First-principles data

NbMnNi2 (I4/mmm); PBEsol+DMFT; largest lasting moment of a d shell in the paramagnet: 2.201 μB; largest instantaneous moment of a d shell: 2.789 μB
Co6ZnGaGe4 (P6/mmm); PBEsol+DMFT; largest lasting moment of a d shell in the paramagnet: 0.334 μB; largest instantaneous moment of a d shell: 1.384 μB; mass enhancement of the quasiparticles: 1.615
MgLaPd2Ge2 (P-3m1), (10-10) surface, 7.5 Å film; PBEsol+DMFT; largest lasting moment of a d shell in the paramagnet: 0.015 μB; largest instantaneous moment of a d shell: 0.705 μB; mass enhancement of the quasiparticles: 1.006
La5Nb2O12 (C2/m); PBEsol+DMFT; largest lasting moment of a d shell in the paramagnet: 0.209 μB; largest instantaneous moment of a d shell: 1.414 μB; mass enhancement of the quasiparticles: 1.337
MgNi2Si2 (I4/mmm); PBEsol+DMFT; largest lasting moment of a d shell in the paramagnet: 0.050 μB; largest instantaneous moment of a d shell: 0.954 μB; mass enhancement of the quasiparticles: 1.135
Mg4Mn4Sn3Ge (I4mm); PBEsol+DMFT; largest lasting moment of a d shell in the paramagnet: 3.398 μB; largest instantaneous moment of a d shell: 3.564 μB
cubic perovskite BaNbO3 (Pm-3m); PBEsol+DMFT; largest lasting moment of a d shell in the paramagnet: 0.179 μB; largest instantaneous moment of a d shell: 1.488 μB; mass enhancement of the quasiparticles: 1.234
RbCrS2 (C2/c), on the lattice of RbCrSe2; PBEsol+DMFT; largest lasting moment of a d shell in the paramagnet: 2.795 μB; largest instantaneous moment of a d shell: 3.141 μB
Co3Sn2Sb (P4/mmm); PBEsol+DMFT; largest lasting moment of a d shell in the paramagnet: 0.414 μB; largest instantaneous moment of a d shell: 1.395 μB; mass enhancement of the quasiparticles: 1.661
ordered TcAs1.5P2.5 (P1); PBEsol+DMFT; largest lasting moment of a d shell in the paramagnet: 0.062 μB; largest instantaneous moment of a d shell: 1.566 μB
Ti2TaAl5 (I4/mmm); PBEsol+DMFT; largest lasting moment of a d shell in the paramagnet: 0.241 μB; largest instantaneous moment of a d shell: 1.655 μB; mass enhancement of the quasiparticles: 1.153
Pd2Al, (001)-oriented film, about 15 Å thick; PBEsol+DMFT; largest lasting moment of a d shell in the paramagnet: 0.019 μB; largest instantaneous moment of a d shell: 0.632 μB; mass enhancement of the quasiparticles: 1.005
LuZrTi2P2 (I4mm); PBEsol+DMFT; largest lasting moment of a d shell in the paramagnet: 0.237 μB; largest instantaneous moment of a d shell: 1.645 μB; mass enhancement of the quasiparticles: 1.194
Co3Si (P63/mmc); PBEsol+DMFT; largest lasting moment of a d shell in the paramagnet: 0.272 μB; largest instantaneous moment of a d shell: 1.435 μB
Ni5SiP (P4/mmm); PBEsol+DMFT; largest lasting moment of a d shell in the paramagnet: 0.048 μB; largest instantaneous moment of a d shell: 0.992 μB; mass enhancement of the quasiparticles: 1.287
NiIn2 (Fm-3m); PBEsol+DMFT; largest lasting moment of a d shell in the paramagnet: 0.038 μB; largest instantaneous moment of a d shell: 0.942 μB; mass enhancement of the quasiparticles: 1.140
Cu2MoBr6 (R-3), freestanding sheet, 1 layer; PBEsol+DMFT; largest lasting moment of a d shell in the paramagnet: 2.270 μB; largest instantaneous moment of a d shell: 2.688 μB
TaTi2WMo2 (P4/mmm); PBEsol+DMFT; largest lasting moment of a d shell in the paramagnet: 0.145 μB; largest instantaneous moment of a d shell: 1.760 μB; mass enhancement of the quasiparticles: 1.103
manganese aluminum (Pm-3m), +0.5% biaxial strain in the (110) plane; PBEsol+DMFT; largest lasting moment of a d shell in the paramagnet: 2.467 μB; largest instantaneous moment of a d shell: 2.904 μB
Mn2IrN (P-6m2), substitutional Fe impurity at the Mn site, 1 in 18; PBEsol+DMFT; largest lasting moment of a d shell in the paramagnet: 0.716 μB; largest instantaneous moment of a d shell: 2.162 μB
MnZn (P4/mmm); PBEsol+DMFT; largest lasting moment of a d shell in the paramagnet: 3.251 μB; largest instantaneous moment of a d shell: 3.435 μB
NbS (P3m1), Sn substituting for Nb, 1 in 18; PBEsol+DMFT; largest lasting moment of a d shell in the paramagnet: 0.154 μB; largest instantaneous moment of a d shell: 1.729 μB
Pd5Li2Sb (I4/mmm), on the lattice of Pd5Cu2Sb; PBEsol+DMFT; largest lasting moment of a d shell in the paramagnet: 0.019 μB; largest instantaneous moment of a d shell: 0.659 μB; mass enhancement of the quasiparticles: 1.022
Ca3FeN3 (Cmcm), (001) surface, 12.4 Å film; PBEsol+DMFT; largest lasting moment of a d shell in the paramagnet: 2.863 μB; largest instantaneous moment of a d shell: 3.107 μB